First-principles data

Compound & Space group & Theory & Cell volume [Å³] & Number of formula units Z \\
\hline
Pt$_{2}$Au & P-3m1 & rVV10+SOC & 50.51 & 1 \\